{"compound": "C₆H₁₀N₄O", "space_group": "No. 2", "method": "r2SCAN+rVV10", "mean Bader basin volume (C) [Å³]": 9.2, "mean Bader basin volume (H) [Å³]": 4.9, "mean Bader basin volume (O) [Å³]": 16.2, "mean Bader basin volume (N) [Å³]": 17.9}
{"compound": "TaRhGe", "space_group": "No. 62", "system": "neutral Ge vacancy defect, Ge-rich growth conditions", "method": "r²SCAN", "unrelaxed formation energy [eV]": 3.95, "change of net moment [μB]": 0.0}
{"compound": "Sr2RuO5", "space_group": "Pnma", "method": "a test of r2SCAN's magnetic order (no splitting calculated)", "remark": "not an altermagnet", "mean altermagnetic splitting in HSE06 [eV]": 0.000}
{"compound": "Ba₂CuZn (101̄0)", "space_group": "No. 194", "system": "thickness t = 11.5 Å", "method": "HSE", "remark": "doubtful", "density of states within about 0.2 eV of the Fermi level [states/eV per atom]": 0.726}
{"compound": "K2RuCl2F4", "space_group": "C2/m", "method": "r²SCAN", "electrons per atom (filled shells, K 3p)": 6.0, "band centre from the valence band top (filled shells, K 3p) [eV]": -12.21, "electrons per atom (filled shells, Ru 4d)": 5.8, "band centre from the valence band top (filled shells, Ru 4d) [eV]": -3.76, "electrons per atom (filled shells, Cl 3p)": 5.5, "band centre from the valence band top (filled shells, Cl 3p) [eV]": -2.74}
{"compound": "Ag₂TeI₆", "system": "2D sheet", "method": "r²SCAN", "ionization potential [eV]": 6.10}
{"compound": "La₆GeP₂Se₃", "space_group": "No. 12", "method": "r2SCAN+rVV10", "shear modulus [GPa]": 42.2, "Young's modulus [GPa]": 106, "Poisson ratio": 0.26, "density [g/cm³]": 5.86, "hydrostatic bulk modulus [GPa]": 72.9, "universal anisotropy index": 1.2}
{"compound": "cubic NiAl (110) contact on cubic MnO (100)", "method": "r2SCAN+rVV10 with HSE06 band edges", "remark": "this method failed a lab check: a barrier's change between two metals on one substrate", "electron barrier [eV]": 1.37, "hole barrier [eV]": 1.64}
{"compound": "Rb₃CdBr₅", "space_group": "No. 140", "method": "r²SCAN", "r2SCAN gap without the coupling [eV]": 3.47}
{"compound": "Na₆TiCl₈", "space_group": "No. 166", "method": "r2SCAN+U", "formation energy [eV per atom]": -2.04}
{"compound": "KPdH2Cl8", "space_group": "P-1", "method": "r2SCAN+rVV10", "nearest neighbours (H–Cl) [Å]": 1.32, "nearest neighbours (Pd–Cl) [Å]": 2.32, "nearest neighbours (K–Cl) [Å]": 3.14}
{"compound": "Ni₂WSe₄", "space_group": "No. 121", "system": "T = 600 K", "method": "r2SCAN+rVV10", "lattice thermal conductivity within one 100 nm grain (a) [W/(m K)]": 1.8, "lattice thermal conductivity within one 100 nm grain (b) [W/(m K)]": 1.8, "lattice thermal conductivity within one 100 nm grain (c) [W/(m K)]": 0.34}
{"compound": "η′-Cu₆Sn₅ (100)/TiO₂ (101) (I4₁/amd) interface", "method": "r2SCAN+rVV10", "remark": "this method failed a lab check: work of separation", "work of separation [J/m²]": 0.68}
{"compound": "Ca₂Rh", "space_group": "No. 139", "method": "r2SCAN+rVV10", "mean Bader basin volume (Ca) [Å³]": 18.6, "mean Bader basin volume (Rh) [Å³]": 42.3}
{"compound": "K₆AlAs₂", "space_group": "No. 72", "method": "r²SCAN", "calculated band gap [eV]": 0.00}
{"compound": "CaN₆", "space_group": "No. 70", "system": "-3.6% biaxial strain in (100), no Poisson relaxation", "method": "LDA", "remark": "doubtful", "hole mass (harmonic mean over directions) [m_e]": 5.186}